Calculated properties

When the (100) surface of TiNiZn2 [F-43m] (no spin) is calculated with r²SCAN, the E_surf is 2.01 J/m². When HgPd4F12 [I4/mmm] is calculated with r²SCAN, the worst-axis ρ0λ is 538 ×10⁻¹⁶ Ω m².